Computed values

TiNi$_{4}$Ir (C2/m) was studied in r2SCAN, where its Ti 3d PDOS at E$_{F}$ (states/eV/Ti atom) equals 0.45, its Ni 3d PDOS at E$_{F}$ (states/eV/Ni atom) equals 0.73 and its Ir 5d PDOS at E$_{F}$ (states/eV/Ir atom) equals 1.10. Hf$_{3}$CuAu$_{2}$Zn$_{3}$ (P$\bar{6}$2m) was studied in r2SCAN, where its Hf 5d PDOS at E$_{F}$ (states/eV/Hf atom) equals 0.52, its Cu 3d PDOS at E$_{F}$ (states/eV/Cu atom) equals 0.045, its Au 5d PDOS at E$_{F}$ (states/eV/Au atom) equals 0.068 and its Zn 3d PDOS at E$_{F}$ (states/eV/Zn atom) equals 0.007. Zr$_{5}$Si$_{3}$ (I4/mcm) was studied in r2SCAN, where its Zr 4d PDOS at E$_{F}$ (states/eV/Zr atom) equals 0.65 and its Si 3p PDOS at E$_{F}$ (states/eV/Si atom) equals 0.12. Within r2SCAN, Ba$_{2}$Ag$_{5}$Zn$_{5}$ (Amm2) is found to have a Ba 5d PDOS at E$_{F}$ (states/eV/Ba atom) of 1.00, an Ag 4d PDOS at E$_{F}$ (states/eV/Ag atom) of 0.042 and a Zn 3d PDOS at E$_{F}$ (states/eV/Zn atom) of 0.008. Within r2SCAN, V$_{4}$InGaN$_{2}$ (P$\bar{6}$m2) is found to have a V 3d PDOS at E$_{F}$ (states/eV/V atom) of 0.95, an In 5s PDOS at E$_{F}$ (states/eV/In atom) of 0.060, an In 5p PDOS at E$_{F}$ (states/eV/In atom) of 0.18, a Ga 4s PDOS at E$_{F}$ (states/eV/Ga atom) of 0.026, a Ga 4p PDOS at E$_{F}$ (states/eV/Ga atom) of 0.18 and a N 2p PDOS at E$_{F}$ (states/eV/N atom) of 0.10. PdRhTiSe$_{4}$ (Cm) was studied in r2SCAN, where its Pd 4d PDOS at E$_{F}$ (states/eV/Pd atom) equals 0.84, its Rh 4d PDOS at E$_{F}$ (states/eV/Rh atom) equals 0.47, its Ti 3d PDOS at E$_{F}$ (states/eV/Ti atom) equals 0.80 and its Se 4p PDOS at E$_{F}$ (states/eV/Se atom) equals 0.33. Within r²SCAN+rVV10, Na2UTe3 (No. 12) is found to have a U 6d PDOS at E$_{F}$ (states/eV/U atom) of 0.056, a U 5f PDOS at E$_{F}$ (states/eV/U atom) of 0.86, a Te 5s PDOS at E$_{F}$ (states/eV/Te atom) of 0.004 and a Te 5p PDOS at E$_{F}$ (states/eV/Te atom) of 0.065. CaIr4Zn8 (I4/mmm) was studied in r2SCAN, where its Ca 3d PDOS at E$_{F}$ (states/eV/Ca atom) equals 0.25, its Ir 5d PDOS at E$_{F}$ (states/eV/Ir atom) equals 0.51 and its Zn 3d PDOS at E$_{F}$ (states/eV/Zn atom) equals 0.015. V$_{5}$CAs$_{3}$ (P6$_{3}$/mcm) was studied in r2SCAN, where its V 3d PDOS at E$_{F}$ (states/eV/V atom) equals 0.98, its C 2p PDOS at E$_{F}$ (states/eV/C atom) equals 0.046, its As 4s PDOS at E$_{F}$ (states/eV/As atom) equals 0.005 and its As 4p PDOS at E$_{F}$ (states/eV/As atom) equals 0.051. Within r2SCAN, Co$_{21}$In$_{2}$B$_{6}$ (Fm$\bar{3}$m) is found to have a Co 3d PDOS at E$_{F}$ (states/eV/Co atom) of 0.99, an In 5s PDOS at E$_{F}$ (states/eV/In atom) of 0.056, an In 5p PDOS at E$_{F}$ (states/eV/In atom) of 0.21 and a B 2p PDOS at E$_{F}$ (states/eV/B atom) of 0.26. MnNi5 (Cmmm) was studied in r2SCAN, where its Mn 3d PDOS at E$_{F}$ (states/eV/Mn atom) equals 0.18 and its Ni 3d PDOS at E$_{F}$ (states/eV/Ni atom) equals 0.63. Within r2SCAN, Ca$_{4}$AlSi$_{3}$ (Pmm2) is found to have a Ca 3d PDOS at E$_{F}$ (states/eV/Ca atom) of 0.22, an Al 3p PDOS at E$_{F}$ (states/eV/Al atom) of 0.33 and a Si 3p PDOS at E$_{F}$ (states/eV/Si atom) of 0.13. CaLa$_{4}$Y$_{4}$ (P$\bar{1}$) was studied in r2SCAN, where its Ca 3d PDOS at E$_{F}$ (states/eV/Ca atom) equals 0.44, its La 5d PDOS at E$_{F}$ (states/eV/La atom) equals 0.84, its La 4f PDOS at E$_{F}$ (states/eV/La atom) equals 0.085 and its Y 4d PDOS at E$_{F}$ (states/eV/Y atom) equals 0.90. Rh2CoGa (P4/mmm) was studied in r2SCAN, where its Rh 4d PDOS at E$_{F}$ (states/eV/Rh atom) equals 0.60, its Co 3d PDOS at E$_{F}$ (states/eV/Co atom) equals 0.73, its Ga 4s PDOS at E$_{F}$ (states/eV/Ga atom) equals 0.024 and its Ga 4p PDOS at E$_{F}$ (states/eV/Ga atom) equals 0.086.